{"compound": "RbCuTiTe2Se", "space_group": "P2_1/m, no. 11", "method": "r2SCAN+rVV10", "energy above hull [meV/atom]": 9, "cohesive energy [eV/atom]": 3.87, "states at Fermi level [per eV per atom]": 0.14, "unenhanced Sommerfeld coefficient [mJ/(mol K²)]": 2.04, "density [g/cm³]": 5.44, "formation energy with spin-orbit coupling [eV/atom]": -0.939}
{"compound": "Sr2MgIn4Al3", "space_group": "P-4m2, no. 115", "method": "DFT (r2SCAN)", "energy above hull [meV/atom]": 31, "cohesive energy [eV/atom]": 2.92, "states at Fermi level [per eV per atom]": 0.22, "unenhanced Sommerfeld coefficient [mJ/(mol K²)]": 5.1, "density [g/cm³]": 4.77}
{"compound": "Ta4Nb2W5", "space_group": "P-1, no. 2", "method": "DFT (r2SCAN)", "energy above hull [meV/atom]": 46, "cohesive energy [eV/atom]": 7.73, "states at Fermi level [per eV per atom]": 0.82, "unenhanced Sommerfeld coefficient [mJ/(mol K²)]": 21.2, "density [g/cm³]": 16.34, "formation energy with spin-orbit coupling [eV/atom]": -0.042}
{"compound": "YCu3Zn", "space_group": "I4mm, no. 107", "method": "DFT (r2SCAN)", "energy above hull [meV/atom]": 90, "cohesive energy [eV/atom]": 3.63, "states at Fermi level [per eV per atom]": 0.49, "unenhanced Sommerfeld coefficient [mJ/(mol K²)]": 5.80, "density [g/cm³]": 7.11}
{"compound": "LaPd4CuIn2", "space_group": "R-3m", "method": "DFT (r2SCAN)", "energy above hull [meV/atom]": 74, "cohesive energy [eV/atom]": 4.22, "states at Fermi level [per eV per atom]": 0.46, "unenhanced Sommerfeld coefficient [mJ/(mol K²)]": 8.80, "density [g/cm³]": 9.38}
{"compound": "Mg2NbGa4", "space_group": "I4/mmm, no. 139", "method": "DFT (r2SCAN)", "energy above hull [meV/atom]": 97, "cohesive energy [eV/atom]": 3.20, "states at Fermi level [per eV per atom]": 0.36, "unenhanced Sommerfeld coefficient [mJ/(mol K²)]": 6.02, "density [g/cm³]": 5.43}
{"compound": "Y4InS2", "space_group": "Cmcm", "method": "r2SCAN+rVV10", "energy above hull [meV/atom]": 6, "cohesive energy [eV/atom]": 5.30, "states at Fermi level [per eV per atom]": 0.61, "unenhanced Sommerfeld coefficient [mJ/(mol K²)]": 10.01, "density [g/cm³]": 5.10}
{"compound": "Rh4Zn3Ga", "space_group": "I4/mmm", "method": "DFT (r2SCAN)", "energy above hull [meV/atom]": 0.0, "cohesive energy [eV/atom]": 4.19, "states at Fermi level [per eV per atom]": 0.37, "unenhanced Sommerfeld coefficient [mJ/(mol K²)]": 7.04, "density [g/cm³]": 10.56}
{"compound": "Tl5Cd2Cl12", "space_group": "C2/m, no. 12", "method": "r2SCAN+rVV10", "energy above hull [meV/atom]": 64, "cohesive energy [eV/atom]": 2.75, "states at Fermi level [per eV per atom]": 0.36, "unenhanced Sommerfeld coefficient [mJ/(mol K²)]": 16.1, "density [g/cm³]": 5.25, "formation energy with spin-orbit coupling [eV/atom]": -1.120}
{"compound": "SrCa7Mn8O21", "space_group": "P1, no. 1", "method": "r2SCAN+U", "energy above hull [meV/atom]": 95, "states at Fermi level [per eV per atom]": 0.10, "unenhanced Sommerfeld coefficient [mJ/(mol K²)]": 8.5, "density [g/cm³]": 4.34}
{"compound": "Mn2NiRh5B2", "space_group": "P4/mbm, no. 127", "method": "DFT (r2SCAN)", "energy above hull [meV/atom]": 0.0, "cohesive energy [eV/atom]": 5.47, "states at Fermi level [per eV per atom]": 0.46, "unenhanced Sommerfeld coefficient [mJ/(mol K²)]": 10.8, "density [g/cm³]": 9.54}
{"compound": "Sr2Co2Ge2C", "space_group": "C2/m", "method": "DFT (r2SCAN)", "energy above hull [meV/atom]": 88, "cohesive energy [eV/atom]": 4.38, "states at Fermi level [per eV per atom]": 0.47, "unenhanced Sommerfeld coefficient [mJ/(mol K²)]": 7.70, "density [g/cm³]": 5.62}